First-principles data

Task: estimate the r2SCAN meta-GGA result for In₅TiMg₄ [P4/mmm].
Answer: Drude plasma frequency 5.19 eV, RMS Fermi velocity 7.17 ×10⁵ m/s, λ × ρ_0 14.8 ×10⁻¹⁶ Ω m², ħω_p,min 3.51 eV, max. plasma freq. 5.85 eV and product of resistivity and electron mean free path along the most favourable axis 12.3 ×10⁻¹⁶ Ω m²

Q: What does r2SCAN+rVV10 give for copper(II) telluride [P3̄m1]?
A: The Drude plasma frequency is 4.68 eV, the RMS Fermi velocity is 6.17 ×10⁵ m/s, the λ × ρ_0 is 14.1 ×10⁻¹⁶ Ω m², the ħω_p,min is 2.60 eV, the max. plasma freq. is 5.43 eV and the product of resistivity and electron mean free path along the most favourable axis is 10.6 ×10⁻¹⁶ Ω m².

Task: estimate the r2SCAN meta-GGA result for In₃PdSc₃Ge₂ [P6̄2m].
Answer: Drude plasma frequency 2.98 eV, RMS Fermi velocity 3.84 ×10⁵ m/s, λ × ρ_0 22.1 ×10⁻¹⁶ Ω m², ħω_p,min 2.45 eV, max. plasma freq. 3.22 eV and product of resistivity and electron mean free path along the most favourable axis 19.4 ×10⁻¹⁶ Ω m²

Q: What does r2SCAN meta-GGA give for GaIr₄La [P6/mmm]?
A: The Drude plasma frequency is 3.40 eV, the RMS Fermi velocity is 3.62 ×10⁵ m/s, the λ × ρ_0 is 16.6 ×10⁻¹⁶ Ω m², the ħω_p,min is 3.01 eV, the max. plasma freq. is 4.07 eV and the product of resistivity and electron mean free path along the most favourable axis is 13.2 ×10⁻¹⁶ Ω m².

Q: What does r2SCAN meta-GGA give for CuRuTi₂ [P4/mmm]?
A: The Drude plasma frequency is 4.20 eV, the RMS Fermi velocity is 3.12 ×10⁵ m/s, the λ × ρ_0 is 9.46 ×10⁻¹⁶ Ω m², the ħω_p,min is 4.06 eV, the max. plasma freq. is 4.46 eV and the product of resistivity and electron mean free path along the most favourable axis is 8.38 ×10⁻¹⁶ Ω m².

Task: estimate the r2SCAN meta-GGA result for Cu₂Sc₃ [P4/mmm].
Answer: Drude plasma frequency 3.50 eV, RMS Fermi velocity 3.49 ×10⁵ m/s, λ × ρ_0 15.3 ×10⁻¹⁶ Ω m², ħω_p,min 1.28 eV, max. plasma freq. 4.19 eV and product of resistivity and electron mean free path along the most favourable axis 10.9 ×10⁻¹⁶ Ω m²

Task: estimate the r2SCAN meta-GGA result for Co₃YGe₂ [P6/mmm].
Answer: Drude plasma frequency 4.24 eV, RMS Fermi velocity 5.14 ×10⁵ m/s, λ × ρ_0 15.0 ×10⁻¹⁶ Ω m², ħω_p,min 2.44 eV, max. plasma freq. 6.48 eV and product of resistivity and electron mean free path along the most favourable axis 6.95 ×10⁻¹⁶ Ω m²

Q: What does r2SCAN meta-GGA give for AgCuSc₂ [P4/mmm]?
A: The Drude plasma frequency is 5.27 eV, the RMS Fermi velocity is 5.44 ×10⁵ m/s, the λ × ρ_0 is 10.1 ×10⁻¹⁶ Ω m², the ħω_p,min is 5.26 eV, the max. plasma freq. is 5.29 eV and the product of resistivity and electron mean free path along the most favourable axis is 9.57 ×10⁻¹⁶ Ω m².

Q: What does r2SCAN meta-GGA give for NiIr2Ga3 [P4/mmm]?
A: The Drude plasma frequency is 4.81 eV, the RMS Fermi velocity is 6.14 ×10⁵ m/s, the λ × ρ_0 is 13.9 ×10⁻¹⁶ Ω m², the ħω_p,min is 4.66 eV, the max. plasma freq. is 5.11 eV and the product of resistivity and electron mean free path along the most favourable axis is 12.2 ×10⁻¹⁶ Ω m².

Q: What does r2SCAN meta-GGA give for Au₃AcSi [I4mm]?
A: The Drude plasma frequency is 4.69 eV, the RMS Fermi velocity is 6.52 ×10⁵ m/s, the λ × ρ_0 is 16.1 ×10⁻¹⁶ Ω m², the ħω_p,min is 4.57 eV, the max. plasma freq. is 4.92 eV and the product of resistivity and electron mean free path along the most favourable axis is 15.9 ×10⁻¹⁶ Ω m².

Q: What does r2SCAN meta-GGA give for NiHf₆Te₂ [P6̄2m]?
A: The Drude plasma frequency is 2.99 eV, the RMS Fermi velocity is 4.02 ×10⁵ m/s, the λ × ρ_0 is 22.5 ×10⁻¹⁶ Ω m², the ħω_p,min is 0.96 eV, the max. plasma freq. is 4.99 eV and the product of resistivity and electron mean free path along the most favourable axis is 8.10 ×10⁻¹⁶ Ω m².

Q: What does r2SCAN meta-GGA give for Ag₂EuSrS₂F₂ [P4mm]?
A: The Drude plasma frequency is 0.86 eV, the RMS Fermi velocity is 1.33 ×10⁵ m/s, the λ × ρ_0 is 193 ×10⁻¹⁶ Ω m², the ħω_p,min is 0.65 eV, the max. plasma freq. is 0.94 eV and the product of resistivity and electron mean free path along the most favourable axis is 157 ×10⁻¹⁶ Ω m².